{"formula": "AgSeS2O8", "sg": "C2/m", "xc": "r²SCAN+rVV10 shifted to the HSE06 gap", "computed onset above band gap [eV]": 0.20, "onset of direct absorption at 10 per μm [eV]": 2.08, "direct absorption at 589 nm [per μm]": 12, "efficiency of an ideal solar cell 0.5 μm thick by direct absorption [%]": 21.9}
{"formula": "orthorhombic CsEr2Cu3S5", "sg": "Cmcm", "xc": "r2SCAN", "mean Bader basin volume (Cs) [Å³]": 31.9, "mean Bader basin volume (Er) [Å³]": 14.4, "mean Bader basin volume (Cu) [Å³]": 13.9, "mean Bader basin volume (S) [Å³]": 25.2}
{"formula": "orthorhombic Mg5Ir6Si", "sg": "Immm", "xc": "r2SCAN", "wavelength (dip in reflectance) [nm]": 630, "reflectance (dip in reflectance) [%]": 45}
{"formula": "monoclinic K2TeS4", "sg": "C2/m", "xc": "r²SCAN+rVV10", "bulk modulus [GPa]": 24}
{"formula": "Ba2SnSb2", "sg": "Cmc21", "xc": "r²SCAN+rVV10", "distance to the next valence band [eV]": 0.44}
{"formula": "DySBr", "sg": "Pmmn", "xc": "r²SCAN+rVV10", "isochoric specific heat at 298 K [J/(g K)]": 0.258}
{"formula": "MgZn3S2SeTe", "sg": "Pm", "xc": "PBEsol", "longitudinal speed of sound in a polycrystal [km/s]": 4.528, "transverse speed of sound in a polycrystal [km/s]": 2.300, "elastic Debye temperature [K]": 270.3}
{"formula": "monoclinic Na2DyReO6(001) slab", "sg": "P21/c", "xc": "r2SCAN", "remark": "may be polar", "surface energy [J/m2]": 1.40}
{"formula": "CuGaS2", "sg": "P63/mmc", "xc": "SevenNet-l3i5 (machine-learned potential)", "lowest optical phonon at the zone centre (negative if imaginary) [cm⁻¹]": 16.30}
{"formula": "zinc blende BeS", "sg": "F-43m", "xc": "HSE06", "computed smallest direct gap [eV]": 6.943}
{"formula": "LiRaPo2", "sg": "P4/nmm", "xc": "r²SCAN+rVV10", "colour CIELAB (L*)": 44, "colour CIELAB (a*)": 20, "colour CIELAB (b*)": -12, "colour CIELAB (C*)": 23}
{"formula": "trigonal Fr3KHg2F9", "sg": "P-3m1", "xc": "r2SCAN", "Curie temperature [K]": 105, "mean field temperature [K]": 290, "Curie Weiss temperature [K]": 259}
{"formula": "amorphous Ta2O5–Al2O3–Nb2O5–SiO2 (56.5 mol% Ta2O5, 17.6 mol% Al2O3, 11.1 mol% Nb2O5, 14.8 mol% SiO2)", "xc": "r²SCAN+rVV10", "remark": "a learned potential made the glass", "density [g/cm³]": 6.108, "Young's modulus [GPa]": 83.717, "mean coordination of the cations": 5.192, "mean bond length [Å]": 1.903, "formation energy [eV/atom]": -3.009}
{"formula": "SnP3O9", "sg": "P-6c2", "xc": "r2SCAN", "remark": "has imaginary modes; may be too low, without LO-TO splitting", "highest phonon frequency [cm-1]": 1190}
{"formula": "orthorhombic Ba2SrAl2Sn2", "sg": "Immm", "xc": "r2SCAN", "mean Bader charge (Ba) [e]": 1.16, "mean Bader charge (Sr) [e]": 1.38, "mean Bader charge (Sn) [e]": -1.96}
{"formula": "Sc4Co3Zn", "sg": "P4/mmm", "case": "Cd substituting for Zn, 1 in 4", "xc": "r2SCAN", "density of states within about 0.4 eV of the Fermi level [states/eV per atom]": 0.492, "spin polarisation near the Fermi level [%]": 19.94, "largest spin moment on one atom [μB]": 1.234}
{"formula": "interface of KNbO3 with KSbO3, (001) orientation, at the in-plane lattice constant of SrTiO3", "xc": "a dielectric-dependent hybrid + spin-orbit coupling", "remark": "this method failed a lab check: barrier for electrons", "electron barrier from the first layer into the second [eV]": -1.918}
{"formula": "orthorhombic Li2Ga3AsTe4", "sg": "Cmc21", "xc": "r²SCAN+rVV10", "magnetic moment [μB/atom]": 0.00}
{"formula": "GdRuO4", "sg": "C2/c", "xc": "r2SCAN", "electron effective mass [m_e]": 3.40}
{"formula": "rhombohedral Pd2AgAu", "sg": "R3m", "xc": "r2SCAN", "states at the Fermi level [per eV per atom]": 0.70}
{"formula": "CdZn3SnO6", "sg": "R3m", "case": "+4.5% shear strain between [1-100] and [0001]", "xc": "HSE06", "computed band gap [eV]": 1.30}
{"formula": "Zn0.75Cd0.25GeP2", "sg": "I-42d", "case": "random solid solution", "xc": "r2SCAN", "mixing energy [meV/atom]": 9.1, "interaction parameter [eV per shared site]": 0.194, "density [g/cm³]": 4.28, "volume above Vegard's law [%]": 0.1}
{"formula": "monoclinic RbRhNpS3", "sg": "P21/m", "xc": "r²SCAN+rVV10", "electrons per atom (filled shells, Rb 4p)": 6.0, "band centre from the Fermi level (filled shells, Rb 4p) [eV]": -11.34, "electrons per atom (filled shells, Rh 4d)": 8.1, "band centre from the Fermi level (filled shells, Rh 4d) [eV]": -2.74, "electrons per atom (filled shells, Np 6d)": 2.3, "electrons per atom (filled shells, Np 5f)": 4.0}
{"formula": "triclinic C12H32N2O20P4Sn6", "sg": "P-1", "xc": "r²SCAN+rVV10", "distance to the next valence band [eV]": 0.16}
{"formula": "orthorhombic NiPd3O6", "sg": "Pbam", "case": "start: r²SCAN+U", "xc": "G₀W₀@r²SCAN+U", "splitting of the conduction edge between the spins by G0W0 from r2SCAN+U [eV]": 0.00, "splitting of the valence edge between the spins by G0W0 from r2SCAN+U [eV]": 0.00}
{"formula": "monoclinic ZnTeI", "sg": "C2/m", "xc": "r²SCAN+rVV10 shifted to the HSE06 gap", "computed onset above band gap [eV]": 0.78, "onset of direct absorption at 10 per μm [eV]": 3.29, "direct absorption at 589 nm [per μm]": 0.039, "efficiency of an ideal solar cell 0.5 μm thick by direct absorption [%]": 8.5}
{"formula": "rhombohedral Ba3NiO4", "sg": "R-3c", "case": "uniaxial ε_[0001] = +2%, ε⊥ = 0", "xc": "PBEsol+DMFT", "largest lasting moment of a d shell in the paramagnet [μB]": 1.889, "largest instantaneous moment of a d shell [μB]": 1.932}
{"formula": "orthorhombic BaSr3S4", "sg": "Cmmm", "case": "absolute temperature 600 K", "xc": "r²SCAN+rVV10", "lattice thermal conductivity (a) [W/(m K)]": 3.2, "lattice thermal conductivity (b) [W/(m K)]": 3.0, "lattice thermal conductivity (c) [W/(m K)]": 3.7}
{"formula": "HfN(100) on CaZrO3(001)", "xc": "r²SCAN+rVV10", "remark": "this method failed a lab check: work of separation", "work of separation [J/m²]": 2.09}
{"formula": "FeAsP", "sg": "P21/c", "xc": "r2SCAN", "distance to the next valence band [eV]": 0.00}
{"formula": "tetragonal ScRuZn", "sg": "I4mm", "xc": "r2SCAN", "quadrupole coupling size (Ru) [MHz]": 26.5, "highest NQR line (Ru) [MHz]": 7.95, "field gradient Vzz (Zn) [×10²¹ V/m²]": 0.47, "field gradient's asymmetry (Zn)": 0.00, "quadrupole coupling size (Zn) [MHz]": 1.38, "highest NQR line (Zn) [MHz]": 0.413}
{"formula": "tetragonal TaRhAu2", "sg": "I-4m2", "xc": "r2SCAN", "mean interband ε2 from 800 to 2500 nm": 27}